Computed values

Task: estimate the LDA result for K2NaAg3Sb2 [R-3m].
Answer: volume of the conventional unit cell (hexagonal axes, Z = 3) 648.7 Å³

Q: What does HSE06 give for Rb2Zn3(SeO3)4 [P21/c]?
A: The volume of the conventional unit cell is 1545 Å³ and the number of atoms in the cell is 84.